Simulation summary

crystal & symmetry & theory & result \\
\hline
RuWO4 & Pnc2 & r2SCAN meta-GGA & net magnetization 0.00 Bohr magnetons per atom \\
Cu3MgSr3 & Cmcm, no. 63 & r2SCAN meta-GGA & real part ε1 of the complex permittivity for 633 nm light -12; dielectric loss factor ε″ at 633 nm wavelength 10 \\